Ru2ZnGa2 (space group P4/mbm)
functional: r²SCAN
interband ε2 (0.5 eV): 5.7
interband ε2 (0.75 eV): 27
interband ε2 (1 eV): 41
interband ε2 (1.25 eV): 34
interband ε2 (1.5 eV): 36
interband ε2 (2 eV): 17

Sc6AlSb2 (space group #189)
functional: r²SCAN
interband ε2 (0.5 eV): 26
interband ε2 (0.75 eV): 25
interband ε2 (1 eV): 19
interband ε2 (1.25 eV): 16
interband ε2 (1.5 eV): 21
interband ε2 (2 eV): 15

Y2MgGa9 (space group #123)
functional: r²SCAN
interband ε2 (0.5 eV): 109
interband ε2 (0.75 eV): 68
interband ε2 (1 eV): 64
interband ε2 (1.25 eV): 54
interband ε2 (1.5 eV): 49
interband ε2 (2 eV): 33

V6PdGa (space group #200)
functional: r²SCAN
interband ε2 (3 eV): 18
interband ε2 (5 eV): 9.8

D019 YAl3 (space group P63/mmc)
functional: r²SCAN
interband ε2 (3 eV): 20
interband ε2 (5 eV): 7.0

Y4PtSe2S (space group #10)
functional: r²SCAN
interband ε2 (0.5 eV): 48
interband ε2 (0.75 eV): 30
interband ε2 (1 eV): 16
interband ε2 (1.25 eV): 9.1
interband ε2 (1.5 eV): 5.9
interband ε2 (2 eV): 4.6

Pd2Cu2Zn3 (space group #12)
functional: r²SCAN
interband ε2 (3 eV): 5.7
interband ε2 (5 eV): 6.5

ZrPd7As2 (space group I4/mmm)
functional: r²SCAN
interband ε2 (3 eV): 12
interband ε2 (5 eV): 8.4